Calculated properties

* ZrSnSe2Te2 [P2/m, No. 10]: r²SCAN+rVV10 unit cell volume 178.0 Å³, number of atoms in the cell 6
* ZnCdSeTe [Pmm2, No. 25]: PBE+D3(BJ) unit cell volume 112.4 Å³, number of formula units Z 1
* MgNb2Rh2 [P4/mbm, No. 127]: DFT-r2SCAN unit cell volume (Z = 2) 170.0 Å³
* LiMoF4 [I41md, No. 109]: DFT-r2SCAN unit cell volume 286.8 Å³, number of atoms in the cell 24, volume per atom 11.95 Å³
* ZrSiS4 [P2/m, No. 10]: r²SCAN+D3(BJ) unit cell volume 123.3 Å³, number of formula units Z 1, volume per atom 20.55 Å³
* RbAuBr3 [C2/m, No. 12]: r²SCAN+rVV10 unit cell volume (Z = 4) 648.4 Å³, volume per atom 32.42 Å³
* Y8Si3Te4Se [R-3m]: r²SCAN+rVV10 unit cell volume (hexagonal axes) 1295 Å³, number of atoms in the cell 48, volume per atom 26.97 Å³
* Sr2Cu(SeO3)2Cl2 [P21/c, No. 14]: DFT-r2SCAN unit cell volume 423.8 Å³, number of formula units Z 2
* VB (vanadium monoboride) [P21/m, No. 11]: PET-MAD-S 1.6 (machine-learned potential) unit cell volume 36.01 Å³, number of atoms in the cell 4
* Cd2AsI [I-42d, No. 122]: DFT-r2SCAN unit cell volume 544.6 Å³, number of formula units Z 4
* Ge2PtS2Te2 [C2/m, No. 12]: PET-OMAD-S+D3(BJ) (machine-learned potential) (remark: doubtful: it relaxed to a cell whose proportions differ from the given one's by over 8%) unit cell volume 300.2 Å³, number of formula units Z 2
* rutile (titanium dioxide): DFT-r2SCAN unit cell volume 62.40 Å³, number of atoms in the cell 6, volume per atom 10.40 Å³